Calculated properties

According to r²SCAN, TlC4O2F2 (P-1, triclinic) has an average QTAIM charge of Tl of 0.85 e, an average QTAIM charge of C of 0.76 e, an average QTAIM charge of O of -1.27 e and an average QTAIM charge of F of -0.68 e.
According to r2SCAN+rVV10, C13H15N3O2 (P-1, triclinic) has an average QTAIM charge of C of 0.29 e, an average QTAIM charge of H of 0.11 e, an average QTAIM charge of O of -1.20 e and an average QTAIM charge of N of -0.99 e.
According to r²SCAN, GaAl14Ge (Amm2) has an average QTAIM charge of Ga of -0.66 e, an average QTAIM charge of Al of 0.13 e and an average QTAIM charge of Ge of -1.14 e.
According to r²SCAN, La2TaO4Cl3 (Pmmn, orthorhombic) has an average QTAIM charge of La of 2.22 e, an average QTAIM charge of Ta of 2.96 e, an average QTAIM charge of O of -1.28 e and an average QTAIM charge of Cl of -0.76 e.
According to r2SCAN+rVV10, the potassium magnesium protactinium telluride KMgPaTe3 (P21/m, monoclinic) has an average QTAIM charge of K of 0.81 e, an average QTAIM charge of Mg of 1.59 e, an average QTAIM charge of Pa of 1.57 e and an average QTAIM charge of Te of -1.33 e.
According to r2SCAN+rVV10, RbCeZnTe3 (Cmcm) has an average QTAIM charge of Rb of 0.80 e, an average QTAIM charge of Ce of 1.70 e, an average QTAIM charge of Zn of 0.52 e and an average QTAIM charge of Te of -1.01 e.
At the r2SCAN+rVV10 level, PuCCl (C2/m, monoclinic) shows an average QTAIM charge of Pu of 1.77 e, an average QTAIM charge of C of -1.06 e and an average QTAIM charge of Cl of -0.71 e.
At the r²SCAN level, TiMn4Co10Ga5 intermetallic (R-3m, rhombohedral) shows an average QTAIM charge of Ti of 1.37 e, an average QTAIM charge of Mn of 0.54 e, an average QTAIM charge of Co of -0.43 e and an average QTAIM charge of Ga of 0.16 e.
At the r2SCAN+rVV10 level, CsHgPaCl6 (P-31c) shows an average QTAIM charge of Cs of 0.91 e, an average QTAIM charge of Hg of 0.05 e, an average QTAIM charge of Pa of 2.65 e and an average QTAIM charge of Cl of -0.60 e.
At the r²SCAN level, full-Heusler ScNi2Sn shows an average QTAIM charge of Sc of 1.51 e, an average QTAIM charge of Ni of -0.67 e and an average QTAIM charge of Sn of -0.17 e.
According to r²SCAN, the lithium strontium silicide LiSr2Si3 (Fddd, orthorhombic) has an average QTAIM charge of Li of 0.83 e, an average QTAIM charge of Sr of 1.36 e and an average QTAIM charge of Si of -1.18 e.
At the r2SCAN+rVV10 level, MnPS4 (P-1, triclinic) shows an average QTAIM charge of Mn of 1.32 e, an average QTAIM charge of P of 1.55 e and an average QTAIM charge of S of -0.72 e.